| formula | symmetry | method | result |
|---|---|---|---|
| Hf1 O4 Si1 | Cmmm | DFT (PBEsol) | conventional cell volume 122.9 Å³; number of atoms in the cell 12 |
| Ru4 Si3 Zr1 | P4/mmm | MACE-MPA-0 (machine-learned potential) | conventional cell volume 110.3 Å³; number of atoms in the cell 8; volume per atom 13.79 Å³ |
| In2 Sc3 Te6 | C2/m | SevenNet-l3i5 (machine-learned potential) | conventional cell volume 747.2 Å³; number of formula units Z 2 |
| Hg1 Se2 Zn1 | P3m1 | Stillinger-Weber (force field) | conventional cell volume (12 atoms) 303.5 Å³ |
| Ca1 Li2 P3 Ru3 | P4/nmm | DFT (PBEsol) | conventional cell volume 291.2 Å³; number of atoms in the cell 18 |
| Sr2PbNbO6 | Fm-3m | DFT (r2SCAN) | conventional cell volume (40 atoms) 602.2 Å³ |
| Cs3 K1 Na4 Se2 Te2 | I4mm | DFT (PBEsol) | conventional cell volume 834.2 Å³; number of atoms in the cell 24 |
| Al1 Co2 Y2 | Immm | r2SCAN+rVV10 | conventional cell volume (10 atoms) 186.7 Å³ |
| Ca1 Co1 Ir1 Si2 | I4̄m2 | AM05 | conventional cell volume (10 atoms) 155.4 Å³ |
| Ru3 Th1 | Cmcm | DFT (r2SCAN) | conventional cell volume 290.2 Å³; number of formula units Z 4 |
| scheelite-type YVO₄ | - | optB86b-vdW | conventional cell volume (24 atoms) 283.8 Å³ |
| Cl1 I1 Rb1 | P4₂/m | DFT (PBE) | conventional cell volume 908.2 Å³; number of atoms in the cell 12 |
| O4 Si1 Zr1 | P2₁ | DFT (PBE) | conventional cell volume 123.1 Å³; number of formula units Z 2 |
| Mg3Hg3As2P | P-6 | DFT (PBE) | conventional cell volume 195.2 Å³; number of formula units Z 1; volume per atom 21.69 Å³ |
| Cd2 P4 Si1 Sn1 | I4̄ | DFT (r2SCAN) | conventional cell volume 372.3 Å³; number of atoms in the cell 16 |
| BaSrFe4P2As2 | Amm2 | HISS+SOC | conventional cell volume 352.1 Å³; number of formula units Z 2; volume per atom 17.61 Å³ |
| Ca2 Ga1 La1 N1 | P4/mmm | DFT (r2SCAN) | conventional cell volume 119.1 Å³; number of atoms in the cell 5 |
| Ag2 Au2 Sn1 | C2/c | PET-MAD-S 1.6 (machine-learned potential) | conventional cell volume 374.6 Å³; number of atoms in the cell 20; volume per atom 18.73 Å³ |
| Cu1 Rh1 Ta4 | Cmmm | MACE-MPA-0 (machine-learned potential) | conventional cell volume (Z = 2) 197.7 Å³ |
| CrB | Cmcm | MS-B86bl | conventional cell volume (8 atoms) 66.01 Å³ |
| Sc2Ti6AsP3 | Amm2 | DFT (PBEsol) | conventional cell volume 370.8 Å³; number of formula units Z 2; volume per atom 15.45 Å³ |
| Ag3 Ba4 Rh1 | R3̄m | DFT (PBEsol) | conventional cell volume (hexagonal axes, Z = 3) 713.3 Å³ |
| Al3 Cu1 Ti1 | P3m1 | DFT (PBEsol) | conventional cell volume 81.47 Å³; number of atoms in the cell 5 |
| C1 Ge1 | R3m | PET-OMAD-S (machine-learned potential) | conventional cell volume (hexagonal axes, 174 atoms) 2069 Å³; volume per atom 11.89 Å³ |